HSE predicts that Sr vacancy in Sr2NbN3 [C2/c] (site 8f at 0.24 0.2 0.86) (remark: further charges may be stable) has a (0/2-) level relative to the valence band maximum of 1.17 eV and a (0/2-) level's depth below the conduction band minimum of 2.19 eV.
HSE gives O vacancy in Cs3LiTi7O16 [P1] (site 1a at 0.15 0.44 0.23) (remark: further charges may be stable) a (2+/+) level relative to the valence band maximum of 3.62 eV and a (2+/+) level's depth below the conduction band minimum of 0.94 eV.
r²SCAN with HSE06 band edges gives a substitutional N impurity at the Se site (NSe) in dzharkenite (FeSe2) a (0/-) level relative to the valence band maximum of 1.57 eV and a (0/-) level's depth below the conduction band minimum of 0.01 eV.
HSE gives a substitutional Li impurity at the Mg site (LiMg) in tetragonal Zn2HgMgSe4 [No. 121] a (+/-) level relative to the valence band maximum of 0.40 eV and a (+/-) level's depth below the conduction band minimum of 1.58 eV.
r²SCAN+rVV10 with HSE06 band edges gives a substitutional Co impurity at the Al site (CoAl) in cubic Al4Sb3As [No. 215] a (0/-) level relative to the valence band maximum of 0.30 eV and a (0/-) level's depth below the conduction band minimum of 1.12 eV.
HSE predicts that a Hf vacancy complexed with H in an interstitial position (V_Hf–H_i) in hafnon (HfSiO4) (remark: the host may rearrange around v_Hf–H_i(+1)) has a (+/-) level relative to the valence band maximum of 1.37 eV and a (+/-) level's depth below the conduction band minimum of 5.87 eV.
HSE predicts that a Si interstitial (Si_i) in monoclinic La2SiO5 [No. 14] has a (4+/2+) level relative to the valence band maximum of 3.58 eV, a (4+/2+) level's depth below the conduction band minimum of 2.66 eV, a (2+/0) level relative to the valence band maximum of 4.12 eV, a (2+/0) level's depth below the conduction band minimum of 2.11 eV, a (0/2-) level relative to the valence band maximum of 4.35 eV and a (0/2-) level's depth below the conduction band minimum of 1.88 eV.
r²SCAN with HSE06 band edges gives an O vacancy (VO) in rhombohedral Ba3As2O8 [No. 166] (Wyckoff site 18h, x = 0.16, y = 0.84, z = 0.57) (remark: further charges may be stable) a (2+/0) level relative to the valence band maximum of 2.43 eV and a (2+/0) level's depth below the conduction band minimum of 3.85 eV.
HSE predicts that a Sb substitutional complexed with C in an interstitial position (Sb_Si–C_i) in Si has a (2+/+) level relative to the valence band maximum of 0.01 eV, a (2+/+) level's depth below the conduction band minimum of 1.13 eV, a (+/0) level relative to the valence band maximum of 0.67 eV, a (+/0) level's depth below the conduction band minimum of 0.48 eV, a (0/-) level relative to the valence band maximum of 1.05 eV and a (0/-) level's depth below the conduction band minimum of 0.09 eV.
HSE predicts that O vacancy in Sr4AlNbO8 [P21/c] (site 4e at 0.05 0.71 0.87) (remark: further charges may be stable) has a (2+/+) level relative to the valence band maximum of 3.36 eV and a (2+/+) level's depth below the conduction band minimum of 1.25 eV.
r²SCAN+rVV10 with HSE06 band edges gives a substitutional Ta impurity at the Hf site (TaHf) in hexagonal HfS2 [No. 194] (remark: further charges may be stable) a (+/0) level relative to the valence band maximum of 1.21 eV and a (+/0) level's depth below the conduction band minimum of 0.67 eV.
r²SCAN with HSE06 band edges predicts that Sb vacancy in Sr2YSbO6 [P21/c] (remark: further charges may be stable) has a (3+/2+) level relative to the valence band maximum of 0.95 eV, a (3+/2+) level's depth below the conduction band minimum of 4.83 eV, a (2+/+) level relative to the valence band maximum of 1.74 eV, a (2+/+) level's depth below the conduction band minimum of 4.03 eV, a (+/-) level relative to the valence band maximum of 1.92 eV and a (+/-) level's depth below the conduction band minimum of 3.85 eV.
r²SCAN gives a substitutional Mg impurity at the Ge site (MgGe) in α-quartz GeO2 [No. 152] (remark: the host may rearrange around Mg_Ge(+1); the host may rearrange around Mg_Ge(+2)) a (2+/+) level relative to the valence band maximum of -0.84 eV.
HSE predicts that a Sb-on-Ga antisite (SbGa) in cubic AlGa3Sb4 [No. 215] (remark: further charges may be stable) has a (2+/+) level relative to the valence band maximum of 0.46 eV, a (2+/+) level's depth below the conduction band minimum of 0.60 eV, a (+/0) level relative to the valence band maximum of 0.99 eV and a (+/0) level's depth below the conduction band minimum of 0.08 eV.
DD-RSH-CAM gives a Se interstitial (Se_i) in rock salt SrSe [No. 225] a (2+/+) level relative to the valence band maximum of 0.59 eV, a (2+/+) level's depth below the conduction band minimum of 3.14 eV, a (+/0) level relative to the valence band maximum of 0.64 eV, a (+/0) level's depth below the conduction band minimum of 3.09 eV, a (0/2-) level relative to the valence band maximum of 3.47 eV and a (0/2-) level's depth below the conduction band minimum of 0.26 eV.
HSE gives an O vacancy (VO) in orthorhombic SnGa4O7 [No. 31] (4b site (0.14, 0.18, 0.65)) (remark: further charges may be stable) a (2+/0) level relative to the valence band maximum of 1.67 eV and a (2+/0) level's depth below the conduction band minimum of 2.23 eV.